Calculated properties

According to HSE06 + SOC, the Ga0.5625Al0.4375N/GaN heterojunction on a (0001) GaN substrate has a conduction-band offset (GaN minus Ga0.5625Al0.4375N) of -0.494 eV, a calculated energy gap of Ga0.5625Al0.4375N of 4.00 eV and a calculated energy gap of GaN of 3.22 eV. At the HSE06 + SOC level, the Ga0.375In0.625P/AlP0.125As0.875 heterojunction on a (110) GaAs substrate shows a conduction-band offset (AlP0.125As0.875 minus Ga0.375In0.625P) of 0.018 eV, a valence-band offset (Ga0.375In0.625P minus AlP0.125As0.875) of 0.209 eV, a calculated energy gap of Ga0.375In0.625P of 1.761 eV and a calculated energy gap of AlP0.125As0.875 of 1.987 eV. At the HSE06 + SOC level, Al0.8125Ga0.1875P/In0.1875Al0.6875Ga0.125P on GaP(001) shows a conduction-band offset (In0.1875Al0.6875Ga0.125P minus Al0.8125Ga0.1875P) of 0.030 eV, a valence-band offset (Al0.8125Ga0.1875P minus In0.1875Al0.6875Ga0.125P) of -0.159 eV, a calculated energy gap of Al0.8125Ga0.1875P of 2.208 eV and a calculated energy gap of In0.1875Al0.6875Ga0.125P of 2.079 eV. At the HSE06 + SOC level, the In0.4375Ga0.5625As0.25P0.75/Ga0.625In0.375P heterojunction on a (001) In0.5Al0.5P substrate shows a conduction-band offset (Ga0.625In0.375P minus In0.4375Ga0.5625As0.25P0.75) of 0.167 eV, a valence-band offset (In0.4375Ga0.5625As0.25P0.75 minus Ga0.625In0.375P) of 0.093 eV, a calculated energy gap of In0.4375Ga0.5625As0.25P0.75 of 1.635 eV and a calculated energy gap of Ga0.625In0.375P of 1.895 eV. According to HSE06 + SOC, AlAs0.3125P0.6875/Ge on Ge(110) (remark: this method failed a lab check: barrier for electrons) has a conduction-band offset (Ge minus AlAs0.3125P0.6875) of 0.186 eV. According to a dielectric-dependent hybrid + SOC, the SrZrO3/SrSnO3 heterojunction on a (001) SrZrO3 substrate (remark: this method failed a lab check: barrier for electrons) has a conduction-band offset (SrSnO3 minus SrZrO3) of -1.972 eV. According to HSE06 + SOC, the InAs/Ga0.6875In0.3125Sb heterojunction on a (001) AlSb substrate has a conduction-band offset (Ga0.6875In0.3125Sb minus InAs) of 0.753 eV, a valence-band offset (InAs minus Ga0.6875In0.3125Sb) of -0.605 eV, a calculated energy gap of InAs of 0.175 eV and a calculated energy gap of Ga0.6875In0.3125Sb of 0.323 eV. According to a dielectric-dependent hybrid + SOC, the β-Ga2O3/β-Ga1.75In0.25O3 heterojunction on a (010) β-Ga2O3 substrate has a conduction-band offset (β-Ga1.75In0.25O3 minus β-Ga2O3) of -0.237 eV, a calculated energy gap of β-Ga2O3 of 5.041 eV and a calculated energy gap of β-Ga1.75In0.25O3 of 4.846 eV. According to HSE06 + SOC, ZnSe/In0.0625Al0.9375P on GaAs0.34P0.66(110) (remark: this method failed a lab check: barrier for electrons) has a conduction-band offset (In0.0625Al0.9375P minus ZnSe) of -0.238 eV. According to HSE06 + SOC, the ZnTe/CdSe0.5625S0.4375 heterojunction on a (001) ZnTe substrate has a conduction-band offset (CdSe0.5625S0.4375 minus ZnTe) of -1.326 eV, a valence-band offset (ZnTe minus CdSe0.5625S0.4375) of 0.928 eV, a calculated energy gap of ZnTe of 1.989 eV and a calculated energy gap of CdSe0.5625S0.4375 of 1.591 eV. According to HSE06 + SOC, the Al0.8125In0.1875P/Al0.625In0.375P heterojunction on a (001) GaAs0.875P0.125 substrate has a conduction-band offset (Al0.625In0.375P minus Al0.8125In0.1875P) of 0.158 eV, a valence-band offset (Al0.8125In0.1875P minus Al0.625In0.375P) of -0.060 eV, a calculated energy gap of Al0.8125In0.1875P of 2.089 eV and a calculated energy gap of Al0.625In0.375P of 2.187 eV. According to HSE06 + SOC, the Mg0.1875Zn0.8125Te/ZnTe heterojunction on a (110) ZnTe substrate has a conduction-band offset (ZnTe minus Mg0.1875Zn0.8125Te) of -0.008 eV, a valence-band offset (Mg0.1875Zn0.8125Te minus ZnTe) of -0.090 eV, a calculated energy gap of Mg0.1875Zn0.8125Te of 2.087 eV and a calculated energy gap of ZnTe of 1.989 eV. At the HSE06 + SOC level, the In0.3125Al0.6875As0.4375Sb0.5625/Ga0.375Al0.625Sb heterojunction on a (110) InAs substrate shows a conduction-band offset (Ga0.375Al0.625Sb minus In0.3125Al0.6875As0.4375Sb0.5625) of 0.253 eV, a valence-band offset (In0.3125Al0.6875As0.4375Sb0.5625 minus Ga0.375Al0.625Sb) of -0.306 eV, a calculated energy gap of In0.3125Al0.6875As0.4375Sb0.5625 of 1.28 eV and a calculated energy gap of Ga0.375Al0.625Sb of 1.23 eV. According to HSE06 + SOC, the In0.5Ga0.5As0.9375Sb0.0625/Al0.625Ga0.375As0.375Sb0.625 heterojunction on a (001) InP substrate has a conduction-band offset (Al0.625Ga0.375As0.375Sb0.625 minus In0.5Ga0.5As0.9375Sb0.0625) of 0.988 eV, a valence-band offset (In0.5Ga0.5As0.9375Sb0.0625 minus Al0.625Ga0.375As0.375Sb0.625) of -0.166 eV, a calculated energy gap of In0.5Ga0.5As0.9375Sb0.0625 of 0.562 eV and a calculated energy gap of Al0.625Ga0.375As0.375Sb0.625 of 1.38 eV. At the a dielectric-dependent hybrid + SOC level, the β-Al1.5In0.25Ga0.25O3/β-AlGaO3 heterojunction on a (010) β-Al1.5In0.25Ga0.25O3 substrate shows a conduction-band offset (β-AlGaO3 minus β-Al1.5In0.25Ga0.25O3) of 0.160 eV, a calculated energy gap of β-Al1.5In0.25Ga0.25O3 of 6.358 eV and a calculated energy gap of β-AlGaO3 of 6.339 eV. According to HSE06 + SOC, the Sn0.125Si0.875/Ge0.40625Si0.59375 heterojunction on a (001) Sn0.125Si0.875 substrate has a conduction-band offset (Ge0.40625Si0.59375 minus Sn0.125Si0.875) of 0.056 eV, a valence-band offset (Sn0.125Si0.875 minus Ge0.40625Si0.59375) of -0.038 eV, a calculated energy gap of Sn0.125Si0.875 of 0.829 eV and a calculated energy gap of Ge0.40625Si0.59375 of 0.847 eV. According to HSE06 + SOC, the GaSb0.625As0.375/AlAs heterojunction on a (001) In0.1875Ga0.8125As substrate has a conduction-band offset (AlAs minus GaSb0.625As0.375) of -0.102 eV, a valence-band offset (GaSb0.625As0.375 minus AlAs) of 1.27 eV, a calculated energy gap of GaSb0.625As0.375 of 0.725 eV and a calculated energy gap of AlAs of 1.89 eV. At the HSE06 + SOC level, the InSb0.1875As0.8125/In0.4375Al0.5625As0.5Sb0.5 heterojunction on a (001) GaSb substrate shows a conduction-band offset (In0.4375Al0.5625As0.5Sb0.5 minus InSb0.1875As0.8125) of 0.905 eV, a valence-band offset (InSb0.1875As0.8125 minus In0.4375Al0.5625As0.5Sb0.5) of 0.101 eV, a calculated energy gap of InSb0.1875As0.8125 of 0.111 eV and a calculated energy gap of In0.4375Al0.5625As0.5Sb0.5 of 1.117 eV. According to HSE06 + SOC, the Zn0.625Mg0.375O/Zn0.8125Mg0.1875O heterojunction on a (0001) ZnO substrate has a conduction-band offset (Zn0.8125Mg0.1875O minus Zn0.625Mg0.375O) of -0.292 eV, a calculated energy gap of Zn0.625Mg0.375O of 3.341 eV and a calculated energy gap of Zn0.8125Mg0.1875O of 2.857 eV. At the HSE06 + SOC level, In0.1875Al0.8125As/Al0.6875Ga0.3125As0.4375P0.5625 on AlAs0.625P0.375(001) shows a conduction-band offset (Al0.6875Ga0.3125As0.4375P0.5625 minus In0.1875Al0.8125As) of -0.0571 eV, a valence-band offset (In0.1875Al0.8125As minus Al0.6875Ga0.3125As0.4375P0.5625) of 0.276 eV, a calculated energy gap of In0.1875Al0.8125As of 1.75 eV and a calculated energy gap of Al0.6875Ga0.3125As0.4375P0.5625 of 1.97 eV. At the HSE06 + SOC level, the In0.375Al0.625As0.375Sb0.625/Ga0.3125Al0.6875Sb heterojunction on a (001) GaSb substrate shows a conduction-band offset (Ga0.3125Al0.6875Sb minus In0.375Al0.625As0.375Sb0.625) of 0.298 eV, a valence-band offset (In0.375Al0.625As0.375Sb0.625 minus Ga0.3125Al0.6875Sb) of -0.155 eV, a calculated energy gap of In0.375Al0.625As0.375Sb0.625 of 1.192 eV and a calculated energy gap of Ga0.3125Al0.6875Sb of 1.335 eV. According to HSE06 + SOC, the Al0.6875In0.3125As/AlAs heterojunction on a (110) Al0.6875In0.3125As substrate has a conduction-band offset (AlAs minus Al0.6875In0.3125As) of -0.113 eV, a valence-band offset (Al0.6875In0.3125As minus AlAs) of 0.117 eV, a calculated energy gap of Al0.6875In0.3125As of 1.88 eV and a calculated energy gap of AlAs of 1.89 eV. At the a dielectric-dependent hybrid + SOC level, the KNbO3/LaScO3 heterojunction on a (001) NdScO3 substrate (remark: this method failed a lab check: barrier for electrons) shows a conduction-band offset (LaScO3 minus KNbO3) of 3.156 eV. At the HSE06 + SOC level, In0.125Al0.875N/AlN on AlN(10−10) shows a conduction-band offset (AlN minus In0.125Al0.875N) of 0.790 eV, a calculated energy gap of In0.125Al0.875N of 4.61 eV and a calculated energy gap of AlN of 5.64 eV.